Calculated properties

crystal; symmetry; case; theory; remark; result; experiment
LiZrBi; P4/nmm, tetragonal; -; MACE-MPA-0 (machine-learned potential); -; lowest zone-center optical phonon frequency (negative if imaginary) 56.15 cm⁻¹; -
TiCdGa2; P4/mmm, tetragonal; -; PBEsol; -; lowest zone-center optical phonon frequency (negative if imaginary) 116.7 cm⁻¹; -
AsO2; Im-3m, cubic; -; r²SCAN+D3(BJ); -; lowest zone-center optical phonon frequency (negative if imaginary) 118.4 cm⁻¹; -
KAuSe2; P4/mbm; -; PET-MAD-S 1.6 (machine-learned potential); -; lowest zone-center optical phonon frequency (negative if imaginary) 22.26 cm⁻¹; -
AuAsS; Pnma, orthorhombic; -; PBEsol; -; lowest zone-center optical phonon frequency (negative if imaginary) 17.62 cm⁻¹; -
Mg2CuSn; P4/mmm, tetragonal; -; PET-MAD-S 1.6 (machine-learned potential); -; lowest zone-center optical phonon frequency (negative if imaginary) 78.66 cm⁻¹; -
Li2TeIBr5; Cm, monoclinic; -; optB88-vdW; -; lowest zone-center optical phonon frequency (negative if imaginary) 59.09 cm⁻¹; -
Ca4BiTe2I; I4/mmm, tetragonal; -; PET-OMat-S (machine-learned potential); -; lowest zone-center optical phonon frequency (negative if imaginary) 46.59 cm⁻¹; -
VNbC2; P-6m2, hexagonal; -; MACE-MPA-0 (machine-learned potential); -; lowest zone-center optical phonon frequency (negative if imaginary) 146.0 cm⁻¹; -
ZrTi2Se6; P-3m1, trigonal; -; rVV10; -; lowest zone-center optical phonon frequency (negative if imaginary) 23.62 cm⁻¹; -
MgP4; P2_1/c, monoclinic; external pressure of 2.5 GPa; PBEsol; -; "lowest zone-center optical phonon frequency (negative if imaginary) 122.3 cm⁻¹; average κL at 300 K 9.207 W/(m·K); isotopically pure lattice thermal conductivity κ_pure at 300 K, averaged over x, y and z 9.296 W/(m·K)"; -
Na2LiTlCl6; Fm-3m, cubic; -; r2SCAN; -; "lowest zone-center optical phonon frequency (negative if imaginary) -90.20 cm⁻¹; ⟨ε∞⟩ 2.971; n_avg (long-wavelength limit, mean over directions) 1.724; linear birefringence (e-ray index minus o-ray index) 0.000"; -
VAs2; P6_422, hexagonal; -; PBEsol; -; lowest zone-center optical phonon frequency (negative if imaginary) 54.73 cm⁻¹; -
GeBi2Te4; R-3m, rhombohedral; uniaxially strained by +1.5% along [1-100]; GFN1-xTB (tight binding); -; lowest zone-center optical phonon frequency (negative if imaginary) -152.4 cm⁻¹; -
C2F4; P2_1/c, monoclinic; external pressure of 2 GPa; HSE06+D3; -; lowest zone-center optical phonon frequency (negative if imaginary) 67.03 cm⁻¹; -
K3EuBi2S6; C2/m; -; r2SCAN; -; lowest zone-center optical phonon frequency (negative if imaginary) 43.84 cm⁻¹; -
Zr4PtCu; I422, tetragonal; -; r2SCAN; -; lowest zone-center optical phonon frequency (negative if imaginary) 103.8 cm⁻¹; -
Sn2GePb5; Pm, monoclinic; +4.5% (001) biaxial strain; PBEsol; -; lowest zone-center optical phonon frequency (negative if imaginary) 15.79 cm⁻¹; -
VRuPdAu; Pmmm; -; r2SCAN; doubtful; lowest zone-center optical phonon frequency (negative if imaginary) 102.0 cm⁻¹; -
TaRh2; Cmmm, orthorhombic; -1.6% (001) biaxial strain; PET-OMAD-S (machine-learned potential); -; lowest zone-center optical phonon frequency (negative if imaginary) 89.70 cm⁻¹; -
Cu2CrS4; I-42m; at 4 GPa; LDA; -; lowest zone-center optical phonon frequency (negative if imaginary) 91.40 cm⁻¹; -
Al3N2As; I-4m2, tetragonal; -; r2SCAN; -; lowest zone-center optical phonon frequency (negative if imaginary) 148.1 cm⁻¹; -
Hf2NbAlC4; Pmmm; -; SevenNet-l3i5 (machine-learned potential); -; lowest zone-center optical phonon frequency (negative if imaginary) -75.65 cm⁻¹; -
Al2CO; I-42d, tetragonal; -; GAM; -; "lowest zone-center optical phonon frequency (negative if imaginary) 254.7 cm⁻¹; ⟨ε∞⟩ 5.259; n_avg (long-wavelength limit, mean over directions) 2.293; linear birefringence (e-ray index minus o-ray index) -0.029"; Al2CO (hexagonal, P63mc): refractive index 2.11 (at 589 nm, in the basal plane)
Sc3Au2Ga; P4/mmm, tetragonal; -; PBEsol; -; lowest zone-center optical phonon frequency (negative if imaginary) 50.66 cm⁻¹; -
Th2N2Se; P-3m1, trigonal; uniaxially strained by +2% along [1-100]; r2SCAN; -; "lowest zone-center optical phonon frequency (negative if imaginary) 96.14 cm⁻¹; ⟨ε∞⟩ 7.364; n_avg (long-wavelength limit, mean over directions) 2.714"; -
LaFe2Ge2; I4/mmm, tetragonal; uniaxially strained by +1.6% along [100]; PBEsol; -; lowest zone-center optical phonon frequency (negative if imaginary) 116.7 cm⁻¹; -
H2Pb2SOI2; Cm, monoclinic; -; r²SCAN+rVV10; -; lowest zone-center optical phonon frequency (negative if imaginary) 19.92 cm⁻¹; -
NiAs-type ScTe; P6_3/mmc, hexagonal; -; HSE06; -; lowest zone-center optical phonon frequency (negative if imaginary) 121.6 cm⁻¹; -
HfTi2SiO8; Cmm2, orthorhombic; external pressure of 6 GPa; PBEsol; -; lowest zone-center optical phonon frequency (negative if imaginary) -138.1 cm⁻¹; -
BaYSe2F; P4/mmm; -; PET-MAD-S 1.6+D3(BJ) (machine-learned potential); -; "lowest zone-center optical phonon frequency (negative if imaginary) 46.11 cm⁻¹; average κL at 300 K 1.675 W/(m·K); phonon thermal conductivity κph in the plane normal to c at 300 K 1.671 W/(m·K); κL along the c axis at 300 K 1.683 W/(m·K); isotopically pure lattice thermal conductivity κ_pure at 300 K, averaged over x, y and z 1.687 W/(m·K)"; -
BaPdGaSi2; I4mm, tetragonal; -; PET-OMAD-S (machine-learned potential); -; lowest zone-center optical phonon frequency (negative if imaginary) 84.74 cm⁻¹; -